G0W0@r²SCAN run on monoclinic magnesium cadmium telluride Mg₂CdTe₃ (No. 9) finished: computed fundamental band gap from G₀W₀ = 3.26 eV
G0W0@r²SCAN run on orthorhombic calcium hafnium oxide Ca₃Hf₂O₇ (No. 36) finished: computed fundamental band gap from G₀W₀ = 7.01 eV
G0W0@r²SCAN run on RaBON (R-3c) finished: computed fundamental band gap from G₀W₀ = 4.20 eV